DFT results

When C20H16Br2CuN8S2 in P-1 is calculated with HSE06, the calculated minimum direct band gap is 2.88 eV.
When Cl15 Mn1 Pa6 in Fmm2 is calculated with HSE06, the calculated minimum direct band gap is 0.77 eV.
When C2H4AlCl4Cu in Pna21 is calculated with HSE06, the calculated minimum direct band gap is 5.39 eV and the calculated band gap with SOC is 5.34 eV.
We ran r2SCAN+rVV10 on Ag1 Cl6 Hg1 Np1 in P312 and found that its calculated minimum direct band gap is 0.56 eV.